DFT-HSE06 gives Ba2AgBiTe (space group P63/mmc) a calculated VBM–CBM gap of 0.7 eV.
DFT-HSE06 predicts that La2FeSnO6 (space group No. 148) has a calculated VBM–CBM gap of 3.0 eV.
DFT-HSE06 predicts that KCoInCl6 (space group No. 5) has a calculated VBM–CBM gap of 4.4 eV.
DFT-r2SCAN predicts that Ba3CaTe2O9 (space group No. 164) has a calculated VBM–CBM gap of 0.0 eV.
HSE06+D3 gives ZrSnO3 (space group No. 148) a calculated VBM–CBM gap of 2.8 eV.
DFT-HSE06 gives the (010) surface of Cu2CdSiSSe3 (space group Cm) (8.0 Å film) a calculated VBM–CBM gap of 2.3 eV.
DFT-HSE06 gives Ca7H12I2 (space group P-6) a calculated VBM–CBM gap of 4.2 eV.
DFT-HSE06 gives AgSeCl4 (space group No. 15) a calculated VBM–CBM gap of 1.0 eV.
DFT-HSE06 gives MgHfPtZn (space group No. 216) a calculated VBM–CBM gap of 0.0 eV.
r²SCAN+rVV10 gives ScZr2N3I2 (space group No. 160) a calculated VBM–CBM gap of 1.1 eV.
DFT-HSE06 gives PdAuBi (space group No. 63) a calculated VBM–CBM gap of 0.0 eV.
r²SCANh predicts that LiTaIrAl (space group F-43m) has a calculated VBM–CBM gap of 1.1 eV.
DFT-r2SCAN gives Sc3CoCu (space group Fmmm) a calculated VBM–CBM gap of 0.0 eV.
DFT-PBEsol predicts that MgCu2WN4 (space group I-42m) (-3% uniaxial strain along [100]) has a calculated VBM–CBM gap of 0.0 eV.
DFT-PBEsol predicts that YLuN2 (space group No. 164) (at 12 GPa) has a calculated VBM–CBM gap of 0.0 eV.
DFT-r2SCAN gives CrPd2Pt8 (space group No. 12) a calculated VBM–CBM gap of 0.0 eV.
DFT-PBEsol predicts that Cr2MoZn12 (space group No. 87) has a calculated VBM–CBM gap of 0.0 eV.
DFT-HSE06 predicts that a chemically disordered alloy of CdxSr1−xCN2 (x = 0.233) (space group No. 166) has a calculated VBM–CBM gap of 4.2 eV.
DFT-HSE06 predicts that Ca5Sn2As6 (space group No. 55) has a calculated VBM–CBM gap of 0.8 eV.
Measurements on PbWO4 (I41/a) find a band gap of 3.9 eV (scheelite). HISS predicts that scheelite-type lead(II) tungstate (space group No. 88) has a calculated VBM–CBM gap of 4.8 eV.
DFT-HSE06 gives Ba3YSb3 (space group No. 15) a calculated VBM–CBM gap of 0.7 eV.
DFT-HSE06 gives ZnMn4O8 (space group No. 166) a calculated VBM–CBM gap of 1.3 eV.
LAK gives Sr2Zn3Al5 (space group No. 115) ((110) biaxial strain, ε = -1.5%) a calculated VBM–CBM gap of 0.0 eV.
DFT-HSE06 gives (NH4)4(CO3)(HCO3)2·H2O (space group Fmm2) a calculated VBM–CBM gap of 6.7 eV.